Simulation summary

## Zn8Ir4Sr3 (I4/mmm, tetragonal)
r2SCAN+rVV10 results
volume of the unit cell: 578.4 Å³
number of formula units Z: 2

## TiLi3KS4 (P-43m, cubic)
LDA results
volume of the unit cell: 213.7 Å³
number of formula units Z: 1

## LiTi2Se3 (R-3m)
r²SCAN results
volume of the unit cell (hexagonal axes): 341.3 Å³
number of formula units Z: 3
volume per atom: 18.96 Å³

## SmPm4Ce3N8 (R-3m, rhombohedral)
r²SCAN results
volume of the unit cell (hexagonal axes, Z = 3): 786.2 Å³
volume per atom: 16.38 Å³

## Ga4PtY (Cmcm, orthorhombic)
r²SCAN results
volume of the unit cell: 434.9 Å³
number of atoms in the cell: 24
volume per atom: 18.12 Å³

## Al3InAsSb3 (R3m, rhombohedral)
PBE results
volume of the unit cell (hexagonal axes): 719.2 Å³
number of atoms in the cell: 24

## Ga2AlLa3Sr3Si3 (C2, monoclinic)
r²SCAN results
volume of the unit cell: 679.6 Å³
number of formula units Z: 2
volume per atom: 28.32 Å³

## B20 MnGe
r²SCAN results
volume of the unit cell: 115.0 Å³
number of formula units Z: 4

## B2 RhZr
PBE results
volume of the unit cell (Z = 1): 35.79 Å³
volume per atom: 17.89 Å³

## AlBN2 (I-42d, tetragonal)
HSE06 results
volume of the unit cell (16 atoms): 126.2 Å³

## In6Sr4O12Te (I-43m, cubic)
HSE06 results
volume of the unit cell (Z = 2): 1071 Å³

## Zn5HgMg2S8 (P3m1, trigonal)
SG4 results
volume of the unit cell: 331.1 Å³
number of formula units Z: 1

## Sr2Pt3Ge (R-3m)
PBEsol results
volume of the unit cell (hexagonal axes, 18 atoms): 350.3 Å³

## Cu8Ag (P-31m, trigonal)
MACE-MPA-0 (machine-learned potential) results
volume of the unit cell (Z = 1): 114.8 Å³
volume per atom: 12.76 Å³

## Al7CuLa2 (P4mm, tetragonal)
r²SCAN results
volume of the unit cell: 203.4 Å³
number of atoms in the cell: 10
volume per atom: 20.34 Å³

## Rb2MnF5Br (I4mm)
r²SCAN results
volume of the unit cell (18 atoms): 349.8 Å³